compound	space group	method	result
GaPO4	#82	DFT (PBEsol)	unit-cell volume 180.2 Å³; number of formula units Z 2
GeSi5C2	#38	TPSS	unit-cell volume 243.8 Å³; number of formula units Z 2
LuSc2CuO6	#2	MACE-MPA-0+D3(BJ) (machine-learned potential)	cell volume 113.0 Å³; number of atoms in the cell 10
RbPu2Cl7	#65	r2SCAN+U	unit cell volume 662.4 Å³; number of atoms in the cell 20; volume per atom 33.12 Å³
CsGe6Nb24Te24	#83	r2SCAN+rVV10	cell volume 1601 Å³; number of formula units Z 1
Sc6InGaN8	#71	PET-OMat-S (machine-learned potential)	cell volume V (32 atoms) 369.3 Å³
LiSm2FeO6	#148	r2SCAN+U	cell volume V (hexagonal axes) 320.4 Å³; number of formula units Z 3
V4NiPd	Cmmm	HSE06 hybrid DFT	volume of the conventional unit cell 153.3 Å³; number of formula units Z 2